Computed values

compound  symmetry  functional  heat capacity C<sub>v</sub> at 50 K [J/(mol K)]  heat capacity C<sub>v</sub> at 100 K [J/(mol K)]  heat capacity C<sub>v</sub> at 200 K [J/(mol K)]  heat capacity C<sub>v</sub> at 298 K [J/(mol K)]  heat capacity C<sub>v</sub> at 600 K [J/(mol K)]  heat capacity C<sub>v</sub> at 1000 K [J/(mol K)]  experiment
MoSeS (molybdenum sulfide selenide)  P-6m2  r²SCAN+rVV10  10.5  31.5  56.7  65.7  72.3  73.8  -
Mn2VSe6  C2/m  r²SCAN+rVV10  66.6  145.8  198.0  212.4  221.4  223.2  -
ReTe2Cl12  P-1  r²SCAN+rVV10  136  240  322  348  368  372  -
Ba<sub>3</sub>Fe<sub>2</sub>TeO<sub>9</sub>  P6<sub>3</sub>mc  r²SCAN+U  63  148  253  303  352  366  -
Ba<sub>2</sub>CuO<sub>2</sub>F<sub>2</sub>  I4/mmm  r2SCAN meta-GGA  40.6  95.2  140.7  156.8  169.4  172.9  -
CrB<sub>2</sub> (chromium diboride)  P6<sub>3</sub>/mmc  r2SCAN meta-GGA  0.9  8.4  28.8  44.1  63.9  70.5  CrB2 (P6/mmm): heat capacity = 52.5 J/(mol K)
delafossite CuFeO2  R-3m  r²SCAN+U  16.0  35.6  64.0  78.8  93.6  97.2  heat capacity = 19.13 cal/(mol K) (298 K)
CuPtO<sub>2</sub>  Pmna  r2SCAN meta-GGA  15.2  34.8  60.8  76.4  92.8  97.2  -
CuCdF<sub>4</sub>  I4/mcm  r2SCAN meta-GGA  27.6  67.8  112.2  129.6  144.0  147.6  -
ordered W<sub>0.25</sub>Mo<sub>0.75</sub>Se<sub>2</sub>  P-6m2  r²SCAN+rVV10  14.7  39.9  62.1  68.7  73.2  74.1  -
NiSi<sub>2</sub>P<sub>3</sub>  Imm2  r2SCAN meta-GGA  16.8  49.8  99.0  121.8  141.6  147.0  -
Ruddlesden-Popper barium orthostannate (Ba2SnO4)  I4/mmm  r2SCAN meta-GGA  36.4  81.2  128.1  148.4  166.6  171.5  -
SrGeOS  Pbcm  r2SCAN meta-GGA  23.6  52.0  78.8  88.4  96.4  98.4  -
Cr(BF<sub>4</sub>)<sub>2</sub>  C2/c  r²SCAN+U  47  94  151  188  241  261  -
CuC10N3H9Cl2  C2  r²SCAN+rVV10  60  115  188  252  403  497  -
CaGeO<sub>3</sub> (calcium metagermanate)  C2/c  r2SCAN meta-GGA  13.5  39.5  75.0  93.5  114.5  120.5  -
Ti<sub>5</sub>Ge<sub>3</sub>  P6<sub>3</sub>/mcm  r2SCAN meta-GGA  28.8  97.6  161.6  180.8  194.4  197.6  -
double perovskite Ca$_{2}$CoO$_{6}$Re  -  r²SCAN+U  27  83  160  198  234  244  -
LiSrFeF6  P21/c  r²SCAN+U  36.9  93.6  162.0  190.8  215.1  220.5  -
PdSb<sub>2</sub>F<sub>12</sub> (palladium(II) hexafluoroantimonate)  P-1  r²SCAN+rVV10  75  158  253  302  351  366  -
Ca<sub>4</sub>RhO<sub>6</sub>  R-3c  r2SCAN meta-GGA  25  91  184  224  260  270  -
Sr<sub>2</sub>AlWO<sub>6</sub>  I4/mmm  r²SCAN+U  32  87  158  194  232  243  -
NdMnSbO  P4/nmm  r2SCAN meta-GGA  29.6  58.0  82.4  90.8  97.2  98.8  -
Ni3Ti-type ZrPd<sub>3</sub>  -  r2SCAN meta-GGA  30.4  69.6  90.8  95.6  98.8  99.2  -
Sr<sub>2</sub>AuAs  Fm-3m  r²SCAN+rVV10  57.2  84.8  95.6  98.0  99.2  99.6  -
Ba<sub>2</sub>Gd(BO<sub>3</sub>)<sub>2</sub>Cl  P2<sub>1</sub>/m  r2SCAN meta-GGA  64  126  185  216  264  284  -
orthorhombic chromium monoboride (CrB)  -  r2SCAN meta-GGA  1.0  8.2  23.6  33.2  44.4  47.8  heat capacity = 35.84 J/(mol K) (298.16 K)
CdZn4Se5  R3m  r2SCAN meta-GGA  88  171  224  238  246  248  -
cubic hafnium pyrovanadate (HfV2O7)  Pa-3  r2SCAN meta-GGA  40  90  152  184  225  240  -
KBiO<sub>2</sub>  C2/c  r2SCAN meta-GGA  27.2  52.0  76.8  87.2  96.0  98.4  -
Ca<sub>3</sub>EuBr<sub>8</sub>  R-3m  r²SCAN+rVV10  143  233  280  289  296  299  -
Sr<sub>3</sub>Ga<sub>2</sub>Sb<sub>4</sub>  C2/c  r²SCAN+rVV10  110.7  178.2  210.6  217.8  223.2  224.1  -